Simulation summary

Within HSE06, Co substituting for Sn in Au5Sn (space group R32) (1 in 4) is found to have a degree of spin polarisation around EF of -0.38 %, a cell spin magnetic moment of 2.057 μB and a max. atomic spin moment ms of 2.101 μB.